Mg7Sn2Bi2 intermetallic in Cmmm
functional: r2SCAN
elastic constant C44: 28.2 GPa
elastic constant C55: 13.6 GPa
elastic constant C66: 19.1 GPa

sodium silicide (NaSi) in C2/c
functional: r2SCAN
elastic constant C44: 16.0 GPa
elastic constant C55: 17.7 GPa
elastic constant C66: 9.4 GPa
elastic constant C15: 9.6 GPa
elastic constant C25: 7.1 GPa
elastic constant C35: -1.1 GPa

CaMg3Ag in Cmmm
functional: r2SCAN
elastic constant C11: 73.2 GPa
elastic constant C12: 16.0 GPa
elastic constant C13: 38.0 GPa
elastic constant C22: 62.4 GPa
elastic constant C23: 29.8 GPa
elastic constant C33: 58.7 GPa

tetragonal NaNbO3 in P4/mbm
functional: r2SCAN
elastic constant C11: 237 GPa
elastic constant C12: 77.1 GPa
elastic constant C13: 70.9 GPa
elastic constant C33: 463 GPa
elastic constant C44: 89.5 GPa
elastic constant C66: 177 GPa

NiCu3 intermetallic in I4/mmm
functional: r2SCAN
elastic constant C11: 231 GPa
elastic constant C12: 143 GPa
elastic constant C13: 163 GPa
elastic constant C33: 218 GPa
elastic constant C44: 111 GPa
elastic constant C66: 93.6 GPa

YNiIr in Imma
functional: r2SCAN
elastic constant C44: 75.5 GPa
elastic constant C55: 79.7 GPa
elastic constant C66: 52.1 GPa

lanthanum indium telluride (LaInTe2) in Amm2
functional: r2SCAN+rVV10
elastic constant C11: 84.4 GPa
elastic constant C12: 40.9 GPa
elastic constant C13: 30.1 GPa
elastic constant C22: 89.5 GPa
elastic constant C23: 25.5 GPa
elastic constant C33: 100 GPa

potassium praseodymium bromide (K2PrBr5) in Pnma
functional: r2SCAN+rVV10
elastic constant C11: 29.3 GPa
elastic constant C12: 15.6 GPa
elastic constant C13: 10.6 GPa
elastic constant C22: 45.2 GPa
elastic constant C23: 17.6 GPa
elastic constant C33: 34.6 GPa

gamma-N4Si3 in Fd-3m
functional: r2SCAN
elastic constant C11: 565 GPa
elastic constant C12: 200 GPa
elastic constant C44: 359 GPa

Ba3Ca2Ag3 intermetallic in Cmcm
functional: r2SCAN
elastic constant C11: 29.9 GPa
elastic constant C12: 17.3 GPa
elastic constant C13: 17.9 GPa
elastic constant C22: 31.8 GPa
elastic constant C23: 12.2 GPa
elastic constant C33: 27.7 GPa

Cu4FeGe2S7 in C2
functional: r2SCAN
elastic constant C46: -2.2 GPa

In7Sn intermetallic in Fm-3m
functional: r2SCAN
remark: elastically unstable
elastic constant C11: 39.9 GPa
elastic constant C12: 46.4 GPa
elastic constant C44: 10.3 GPa

Ba4OSSe2 in Imma
functional: r2SCAN+rVV10
elastic constant C44: 19.5 GPa
elastic constant C55: 20.2 GPa
elastic constant C66: 26.6 GPa

O3P2 in P2_1
functional: r2SCAN+rVV10
elastic constant C44: 15.1 GPa
elastic constant C55: 12.6 GPa
elastic constant C66: 39.5 GPa
elastic constant C15: -1.9 GPa
elastic constant C25: 5.2 GPa
elastic constant C35: -1.6 GPa

SrCaSb4 in Pm
functional: r2SCAN+rVV10
elastic constant C44: 28.4 GPa
elastic constant C55: 13.0 GPa
elastic constant C66: 32.9 GPa
elastic constant C15: 8.3 GPa
elastic constant C25: -5.7 GPa
elastic constant C35: 4.3 GPa

C12H32Br2CoO10 in P-1
functional: r2SCAN+rVV10
elastic constant C45: 0.9 GPa
elastic constant C46: 0.0 GPa
elastic constant C56: 1.2 GPa